Computed values

Cd2HgSTe2 (space group Cm) / PET-OMAD-S (machine-learned potential) / unit-cell volume (Z = 2): 370.8 Å³ / volume per atom: 30.90 Å³
AlYGaSn (space group Pmmm) / DFT-PBEsol / unit cell volume (Z = 1): 83.50 Å³
HfO₄Pb (space group #119) / DFT-PBEsol / volume of the conventional unit cell: 180.2 Å³ / number of formula units Z: 2 / volume per atom: 15.02 Å³
F₅Rb₂Ti (space group #123) / r2SCAN+rVV10 / volume of the unit cell (16 atoms): 302.2 Å³
BaLa₂N₄O₃W₂ (space group #139) / r2SCAN+rVV10 / unit cell volume (24 atoms): 330.2 Å³
Ga2PSb (space group Ima2) / PET-MAD-S 1.6 (machine-learned potential) / cell volume: 780.5 Å³ / number of formula units Z: 8 / volume per atom: 24.39 Å³
Cu₃Hf (space group #59) / DFT-r2SCAN / volume of the conventional unit cell (8 atoms): 111.0 Å³
GeLaTi (space group #129) / MACE-MPA-0 (machine-learned potential) / unit cell volume (Z = 2): 137.8 Å³